DFT results

| crystal | symmetry | method | conventional cell volume [Å³] | number of formula units Z | volume per atom [Å³] |
|---|---|---|---|---|---|
| RhGe2 | Fm-3m | PET-OMAD-S (machine-learned potential) | 201.8 | 4 | 16.82 |